{"formula": "GaAuBa3", "sg": "No. 12", "xc": "DFT-r2SCAN", "local magnetic moment on Au [μ_B]": -0.03}
{"formula": "MnZr2Si2", "sg": "No. 127", "xc": "DFT-r2SCAN", "local magnetic moment on Zr [μ_B]": -0.19, "local magnetic moment on Mn [μ_B]": 3.42}
{"formula": "CoNi9Ga2", "sg": "P4/mmm", "xc": "DFT-r2SCAN", "local magnetic moment on Co [μ_B]": 2.11}
{"formula": "AgScY2", "sg": "No. 123", "xc": "DFT-r2SCAN", "local magnetic moment on Y [μ_B]": 0.26, "local magnetic moment on Sc [μ_B]": 0.84}
{"formula": "Cu2NiBa8", "sg": "No. 12", "xc": "r²SCAN+rVV10", "local magnetic moment on Ni [μ_B]": 0.05}
{"formula": "Ga2CoZr3Hf3", "sg": "No. 189", "xc": "DFT-r2SCAN", "local magnetic moment on Hf [μ_B]": 0.04, "local magnetic moment on Zr [μ_B]": 0.06, "local magnetic moment on Co [μ_B]": 0.12}
{"formula": "Ga3MgBa3", "sg": "No. 194", "xc": "DFT-r2SCAN", "local magnetic moment on Mg [μ_B]": 0.06}
{"formula": "TiCrLaO6", "sg": "No. 163", "xc": "r²SCAN+U", "local magnetic moment on Cr [μ_B]": 0.99, "local magnetic moment on O [μ_B]": -0.03}
{"formula": "PaYLiS4", "sg": "No. 74", "xc": "r²SCAN+rVV10", "local magnetic moment on Pa [μ_B]": 0.90}
{"formula": "PdCo5", "sg": "No. 12", "xc": "DFT-r2SCAN", "local magnetic moment on Pd [μ_B]": 0.31}
{"formula": "AgBa4AsI2", "sg": "No. 10", "xc": "r²SCAN+rVV10", "local magnetic moment on Ag [μ_B]": 0.06}
{"formula": "Ti2Fe5GaB2", "sg": "P4/mbm", "xc": "DFT-r2SCAN", "local magnetic moment on Ti [μ_B]": -0.58, "local magnetic moment on Ga [μ_B]": -0.05, "local magnetic moment on B [μ_B]": -0.11}